{"compound": "Ag2PdSc", "space_group": "I4/mmm", "method": "r²SCAN, harmonic, at constant volume", "r2SCAN harmonic phonon heat capacity at 298 K [J/(mol K)]": 96.0}
{"compound": "SnHfO3", "space_group": "R-3", "method": "r²SCAN+rVV10", "Cv (T = 50 K) [J/(mol K)]": 22.0, "Cv (T = 100 K) [J/(mol K)]": 47.5, "Cv (T = 200 K) [J/(mol K)]": 82.5, "Cv (T = 298 K) [J/(mol K)]": 100.0, "Cv (T = 600 K) [J/(mol K)]": 117.5, "Cv (T = 1000 K) [J/(mol K)]": 122.0}
{"compound": "Zn4Au3Mn", "space_group": "C2/m", "method": "r²SCAN", "E_hull [meV atom⁻¹]": 76, "cohesive energy [eV/atom]": 2.58, "total DOS at the Fermi energy [per eV per atom]": 0.27, "Sommerfeld constant without mass enhancement [mJ/(mol K²)]": 5.12, "density [g/cm3]": 12.07, "formation energy per atom including spin-orbit coupling [eV/atom]": -0.169}
{"compound": "Al9Fe3La2", "space_group": "C2/c", "method": "r²SCAN", "E_hull [meV atom⁻¹]": 94, "cohesive energy [eV/atom]": 4.16, "total DOS at the Fermi energy [per eV per atom]": 0.48, "Sommerfeld constant without mass enhancement [mJ/(mol K²)]": 15.8, "density [g/cm3]": 4.67}
{"compound": "Ag2RhLa8", "space_group": "C2/m", "method": "r²SCAN", "E_hull [meV atom⁻¹]": 41, "cohesive energy [eV/atom]": 4.11, "total DOS at the Fermi energy [per eV per atom]": 0.97, "Sommerfeld constant without mass enhancement [mJ/(mol K²)]": 25.2, "density [g/cm3]": 6.98}
{"compound": "TiTa2O6", "space_group": "P42/mnm", "method": "r²SCAN+U, quasi-harmonic to first order, at constant pressure, with the electrons' part, if any", "heat capacity at constant pressure at 300 K (r2SCAN+U) [J/(mol K)]": 173.7}
{"compound": "TiCrCuS4", "space_group": "P2/m", "method": "r²SCAN", "E_hull [meV atom⁻¹]": 81, "cohesive energy [eV/atom]": 4.48, "total DOS at the Fermi energy [per eV per atom]": 0.019, "Sommerfeld constant without mass enhancement [mJ/(mol K²)]": 0.28, "density [g/cm3]": 4.11, "experiment": "TiCrCuS4 (spinel, Fd-3m): density 3.93 g/cm³ (X-ray density)"}
{"compound": "Pd4Mg4Y3", "space_group": "Immm", "method": "r²SCAN", "E_hull [meV atom⁻¹]": 44, "cohesive energy [eV/atom]": 3.89, "total DOS at the Fermi energy [per eV per atom]": 0.52, "Sommerfeld constant without mass enhancement [mJ/(mol K²)]": 13.5, "density [g/cm3]": 5.65}
{"compound": "AlCoIrV(110)", "space_group": "F-43m", "system": "6.2 Å thin film", "method": "PBEsol+DMFT", "electronic heat capacity coefficient [mJ/(mol K²)]": 15.280}
{"compound": "Zn6CuSr", "space_group": "P4/mmm", "method": "r²SCAN", "E_hull [meV atom⁻¹]": 110, "cohesive energy [eV/atom]": 1.94, "total DOS at the Fermi energy [per eV per atom]": 0.41, "Sommerfeld constant without mass enhancement [mJ/(mol K²)]": 7.68, "density [g/cm3]": 6.22}
{"compound": "body-centered cubic vanadium (V)", "system": "initial structure: R-3m", "method": "PBEsol+DMFT", "electronic heat capacity coefficient [mJ/(mol K²)]": 5.603, "experiment": "Sommerfeld coefficient 9.3 mJ/(mol K²) (low-temperature heat capacity)"}
{"compound": "Mo11Sc9Ge4Si12", "space_group": "Pm", "system": "element: Ge", "method": "a learned potential, harmonic, on a structure that the potential relaxed and DFT didn't", "upper edge divided by lower edge of the lowest-frequency gap in the phonon spectrum computed with a machine-learning force field (1 without a gap)": 1.02, "ZPE (MLIP) [meV atom⁻¹]": 47.0, "MLIP vibrational entropy S_vib at 298 K [J/(mol K)]": 846, "average vibrational frequency of Ge from a machine-learning potential [1/cm]": 215, "MLIP-predicted per-axis RMS thermal displacement of Ge atoms at 298 K [Å]": 0.060}
{"compound": "Zr3PtN", "space_group": "Cmcm", "method": "r²SCAN", "E_hull [meV atom⁻¹]": 0.0, "cohesive energy [eV/atom]": 6.87, "total DOS at the Fermi energy [per eV per atom]": 0.48, "Sommerfeld constant without mass enhancement [mJ/(mol K²)]": 5.65, "density [g/cm3]": 9.36, "formation energy per atom including spin-orbit coupling [eV/atom]": -1.358}
{"compound": "YRuGa5", "space_group": "P4/mmm", "method": "PBEsol+DMFT", "electronic heat capacity coefficient [mJ/(mol K²)]": 5.621}
{"compound": "tetragonal PbTiO3", "space_group": "P4mm", "method": "r²SCAN", "Cv (T = 50 K) [J/(mol K)]": 23.5, "Cv (T = 100 K) [J/(mol K)]": 49.5, "Cv (T = 200 K) [J/(mol K)]": 84.0, "Cv (T = 298 K) [J/(mol K)]": 100.5, "Cv (T = 600 K) [J/(mol K)]": 117.0, "Cv (T = 1000 K) [J/(mol K)]": 122.0, "experiment": "heat capacity 104.4 J/(mol K) (298 K)"}
{"compound": "AlGaCo2Fe2Zr2", "space_group": "P-4m2", "method": "r²SCAN", "E_hull [meV atom⁻¹]": 157, "cohesive energy [eV/atom]": 4.87, "total DOS at the Fermi energy [per eV per atom]": 0.41, "Sommerfeld constant without mass enhancement [mJ/(mol K²)]": 7.68, "density [g/cm3]": 7.40}